Calculated properties

compound, symmetry, case, theory, remark, result
tetragonal MgHgSn2P4, "I-4, No. 82", "substitutional vanadium impurity at the tin site, Wyckoff 2d, x = 0, y = 0.5, z = 0.75", r2SCAN+rVV10 with HSE06 band edges, -, zero phonon line (hole capture at charge -1) 0.75 eV; relaxation energy (hole capture at charge -1) 0.11 eV; emission peak if radiative (hole capture at charge -1) 0.64 eV; emission width at 300 K (hole capture at charge -1) 0.18 eV
monoclinic Sr3ScP3, "P21/c, No. 14", substitutional magnesium impurity at the scandium site (Mg_Sc), r2SCAN+rVV10 with HSE06 band edges, -, zero phonon line (electron capture at charge 0) 1.76 eV; relaxation energy (electron capture at charge 0) 0.38 eV; mean phonon energy (electron capture at charge 0) 25 meV; lower bound on the Huang Rhys factor (electron capture at charge 0) 15.3; classical barrier to nonradiative capture (electron capture at charge 0) 1.28 eV; emission peak if radiative (electron capture at charge 0) 1.39 eV
α-strontium carbodiimide, -, "nitrogen vacancy (V_N), multiplicity 4, Wyckoff letter c, fractional position 0.42, 0.25, 0.32", r2SCAN with HSE06 band edges, -, zero phonon line (hole capture at charge 0) 3.58 eV; relaxation energy (hole capture at charge 0) 1.12 eV; mean phonon energy (hole capture at charge 0) 116 meV; classical barrier to nonradiative capture (hole capture at charge 0) 1.34 eV; emission peak if radiative (hole capture at charge 0) 2.46 eV; emission width at 300 K (hole capture at charge 0) 0.86 eV
orthorhombic LaInS3, "Pnma, No. 62", "indium-on-sulfur antisite (In_S), multiplicity 4, Wyckoff letter c, fractional position 0.35, 0.25, 0.51", r2SCAN with HSE06 band edges, further charges may be stable, zero phonon line (hole capture at charge +2) 1.09 eV; relaxation energy (hole capture at charge +2) 0.42 eV; mean phonon energy (hole capture at charge +2) 21 meV; lower bound on the Huang Rhys factor (hole capture at charge +2) 19.5; classical barrier to nonradiative capture (hole capture at charge +2) 0.27 eV; emission peak if radiative (hole capture at charge +2) 0.68 eV
monoclinic Li6Ho(BO3)3, "P21/c, No. 14", "holmium-on-lithium antisite (Ho_Li), at (0.43, 0.0, 0.32) on a 4e lattice site", r2SCAN with HSE06 band edges, further charges may be stable, zero phonon line (hole capture at charge +1) 5.04 eV; relaxation energy (hole capture at charge +1) 1.95 eV; mean phonon energy (hole capture at charge +1) 84 meV; classical barrier to nonradiative capture (hole capture at charge +1) 1.23 eV; emission peak if radiative (hole capture at charge +1) 3.10 eV; emission width at 300 K (hole capture at charge +1) 0.99 eV
orthorhombic CdBeS2, "Pna21, No. 33", sulfur-on-cadmium antisite (S_Cd), r2SCAN with HSE06 band edges, -, zero phonon line (hole capture at charge -1) 1.92 eV; relaxation energy (hole capture at charge -1) 0.77 eV; mean phonon energy (hole capture at charge -1) 29 meV; lower bound on the Huang Rhys factor (hole capture at charge -1) 26.7; classical barrier to nonradiative capture (hole capture at charge -1) 0.43 eV; emission peak if radiative (hole capture at charge -1) 1.15 eV
α-gallium mononitride, -, substitutional silicon impurity at the nitrogen site (Si_N), r2SCAN with HSE06 band edges, -, zero phonon line (hole capture at charge -1) 1.82 eV; mean phonon energy (hole capture at charge -1) 61 meV
La2Zr2O7, C2/m, Mn on Zr's site, r2SCAN with HSE06 band edges, -, zero phonon line (hole capture at charge -1) 2.84 eV; relaxation energy (hole capture at charge -1) 1.34 eV; mean phonon energy (hole capture at charge -1) 58 meV; classical barrier to nonradiative capture (hole capture at charge -1) 0.42 eV; emission peak if radiative (hole capture at charge -1) 1.49 eV; emission width at 300 K (hole capture at charge -1) 0.73 eV
α-PbO2-type GeO2, Pbcn, interstitial O, r2SCAN with HSE06 band edges, further charges may be stable, zero phonon line (electron capture at charge +1) 2.39 eV; relaxation energy (electron capture at charge +1) 1.23 eV; mean phonon energy (electron capture at charge +1) 75 meV; lower bound on the Huang Rhys factor (electron capture at charge +1) 16.4; classical barrier to nonradiative capture (electron capture at charge +1) 0.27 eV; emission peak if radiative (electron capture at charge +1) 1.16 eV
triclinic Pr2MoB2O9, "P-1, No. 2", "substitutional magnesium impurity at the praseodymium site (Mg_Pr), crystallographic site 2i, (x, y, z) = (0.13, 0.42, 0.31)", r2SCAN with HSE06 band edges, -, zero phonon line (electron capture at charge 0) 3.78 eV; relaxation energy (electron capture at charge 0) 1.25 eV; mean phonon energy (electron capture at charge 0) 81 meV; lower bound on the Huang Rhys factor (electron capture at charge 0) 15.5; classical barrier to nonradiative capture (electron capture at charge 0) 1.27 eV; emission peak if radiative (electron capture at charge 0) 2.53 eV
monoclinic AgGaTeSe, "Cc, No. 9", substitutional nickel impurity at the gallium site (Ni_Ga), r2SCAN+rVV10 with HSE06 band edges, -, zero phonon line (electron capture at charge 0) 0.81 eV; relaxation energy (electron capture at charge 0) 0.14 eV; mean phonon energy (electron capture at charge 0) 17 meV; lower bound on the Huang Rhys factor (electron capture at charge 0) 8.0; classical barrier to nonradiative capture (electron capture at charge 0) 0.82 eV; emission peak if radiative (electron capture at charge 0) 0.67 eV
hexagonal lanthanum sesquioxide, "P-3m1, No. 164", "oxygen vacancy (V_O), 2d position, fractional coordinates 1/3, 2/3, 0.65", DD-RSH-CAM, further charges may be stable, zero phonon line (hole capture at charge +1) 4.54 eV; relaxation energy (hole capture at charge +1) 1.24 eV; mean phonon energy (hole capture at charge +1) 39 meV; lower bound on the Huang Rhys factor (hole capture at charge +1) 32.1; classical barrier to nonradiative capture (hole capture at charge +1) 2.19 eV; emission peak if radiative (hole capture at charge +1) 3.30 eV
MgO, Fm-3m, interstitial O, r2SCAN with HSE06 band edges, further charges may be stable, zero phonon line (hole capture at charge -2) 4.98 eV; relaxation energy (hole capture at charge -2) 2.13 eV; mean phonon energy (hole capture at charge -2) 41 meV; lower bound on the Huang Rhys factor (hole capture at charge -2) 51.5; classical barrier to nonradiative capture (hole capture at charge -2) 0.95 eV; emission peak if radiative (hole capture at charge -2) 2.85 eV
LiNbO3-type zinc metagermanate, -, substitutional nitrogen impurity at the oxygen site (N_O), r2SCAN with HSE06 band edges, -, zero phonon line (hole capture at charge -1) 2.24 eV
hexagonal Bi2Si3O9, "P63/m, No. 176", interstitial silicon (Si_i), r2SCAN with HSE06 band edges, -, zero phonon line (hole capture at charge +2) 2.63 eV; relaxation energy (hole capture at charge +2) 1.90 eV
fluoborite (Mg3(BO3)F3), -, fluorine vacancy (V_F), r2SCAN with HSE06 band edges, -, zero phonon line (hole capture at charge 0) 5.11 eV; relaxation energy (hole capture at charge 0) 1.79 eV; mean phonon energy (hole capture at charge 0) 61 meV; lower bound on the Huang Rhys factor (hole capture at charge 0) 29.1; classical barrier to nonradiative capture (hole capture at charge 0) 1.55 eV; emission peak if radiative (hole capture at charge 0) 3.33 eV
anatase TiO2, I41/amd, C on O's site, r2SCAN with HSE06 band edges, further charges may be stable, zero phonon line (hole capture at charge -2) 2.65 eV; relaxation energy (hole capture at charge -2) 0.72 eV; mean phonon energy (hole capture at charge -2) 75 meV; lower bound on the Huang Rhys factor (hole capture at charge -2) 9.7; classical barrier to nonradiative capture (hole capture at charge -2) 1.28 eV; emission peak if radiative (hole capture at charge -2) 1.92 eV
PbSb2O6-type calcium metaantimonate, "P-31m, No. 162", interstitial oxygen (O_i), r2SCAN with HSE06 band edges, -, zero phonon line (electron capture at charge +1) 3.13 eV; relaxation energy (electron capture at charge +1) 1.42 eV; mean phonon energy (electron capture at charge +1) 88 meV; lower bound on the Huang Rhys factor (electron capture at charge +1) 16.0; emission peak if radiative (electron capture at charge +1) 1.71 eV
delafossite YCuO2, "R-3m, No. 166", interstitial oxygen (O_i), r2SCAN with HSE06 band edges, further charges may be stable, zero phonon line (hole capture at charge -1) 1.96 eV; relaxation energy (hole capture at charge -1) 0.46 eV; emission peak if radiative (hole capture at charge -1) 1.51 eV; emission width at 300 K (hole capture at charge -1) 0.40 eV
triclinic Hf3ZrO8, "P-1, No. 2", interstitial zirconium (Zr_i), r2SCAN with HSE06 band edges, further charges may be stable, zero phonon line (hole capture at charge +3) 2.99 eV; relaxation energy (hole capture at charge +3) 0.90 eV; mean phonon energy (hole capture at charge +3) 70 meV; lower bound on the Huang Rhys factor (hole capture at charge +3) 12.9; emission peak if radiative (hole capture at charge +3) 2.09 eV
baddeleyite-type hafnium(IV) oxide, -, substitutional nickel impurity at the hafnium site (Ni_Hf), r2SCAN with HSE06 band edges, -, zero phonon line (electron capture at charge -1) 3.88 eV; relaxation energy (electron capture at charge -1) 1.03 eV; mean phonon energy (electron capture at charge -1) 69 meV; lower bound on the Huang Rhys factor (electron capture at charge -1) 15.0; classical barrier to nonradiative capture (electron capture at charge -1) 1.96 eV; emission peak if radiative (electron capture at charge -1) 2.84 eV
trigonal Fr3Lu(PO4)2, "P-3m1, No. 164", "substitutional nitrogen impurity at the oxygen site (N_O), crystallographic site 6i, (x, y, z) = (0.19, 0.81, 0.64)", r2SCAN with HSE06 band edges, -, zero phonon line (electron capture at charge 0) 3.31 eV; relaxation energy (electron capture at charge 0) 1.32 eV; mean phonon energy (electron capture at charge 0) 70 meV; emission peak if radiative (electron capture at charge 0) 1.99 eV; emission width at 300 K (electron capture at charge 0) 0.77 eV
Zn2AlO2N, Cmc21, Al vacancy, r2SCAN with HSE06 band edges, further charges may be stable, zero phonon line (hole capture at charge -1) 1.72 eV; relaxation energy (hole capture at charge -1) 0.49 eV; mean phonon energy (hole capture at charge -1) 52 meV; lower bound on the Huang Rhys factor (hole capture at charge -1) 9.4; emission peak if radiative (hole capture at charge -1) 1.23 eV
CaSn2F6, P-1, Li on Ca's site, r2SCAN+rVV10 with HSE06 band edges, -, zero phonon line (electron capture at charge 0) 3.00 eV; relaxation energy (electron capture at charge 0) 1.26 eV; mean phonon energy (electron capture at charge 0) 47 meV; lower bound on the Huang Rhys factor (electron capture at charge 0) 26.7; classical barrier to nonradiative capture (electron capture at charge 0) 0.60 eV; emission peak if radiative (electron capture at charge 0) 1.74 eV